Simulation summary

[hybrid DFT (HSE06)] FeCoPt4Ni2 (space group I4/mmm) (remark: doubtful: the cells may be in different spin or electronic states, so their differences needn't come from the stated change; another spin order may be lower): total spin moment = 9.2 μB per formula unit
[r2SCAN+rVV10] Sb2Te2S (space group R-3m, no. 166): magnetic moment = 0.00 μB per formula unit
[PBE0] SrCaW2O8 (space group C2/m, no. 12): magnetic moment = 0.00 μB per formula unit
[DFT (r2SCAN)] Ag2MnF6 (space group P-3m1): total magnetic moment per formula unit = 0.00 μB